Computed values

crystal & space group & theory & result \\
\hline
Y$_{2}$Pd$_{12}$BiP & I4/mmm & DFT-r2SCAN & unit-cell volume 536.0 Å³; number of formula units Z 2 \\
RuCoPdNi & Pmmm & MACE-MPA-0 (machine-learned potential) & cell volume 51.79 Å³; number of atoms in the cell 4; volume per atom 12.95 Å³ \\
Sr$_{4}$Cu$_{2}$O$_{7}$ & P2$_{1}$/c & r²SCAN+rVV10 & unit cell volume (26 atoms) 354.9 Å³; volume per atom 13.65 Å³ \\
Li$_{2}$YSi & Cmcm & DFT-PBE & conventional cell volume (16 atoms) 293.9 Å³ \\
In$_{2}$GaAlN$_{4}$ & Aem2 & GFN1-xTB (tight binding) & volume of the unit cell 470.0 Å³; number of formula units Z 4 \\
CaAgAs & P-6m2 & SCAN+rVV10 & cell volume V (Z = 1) 67.38 Å³ \\
Ta$_{2}$V$_{6}$Pd & Immm & DFT-HSE06 & conventional cell volume (Z = 2) 257.6 Å³ \\
Fe$_{6}$BSi$_{2}$ & P-62m & DFT-r2SCAN & conventional cell volume (9 atoms) 96.37 Å³ \\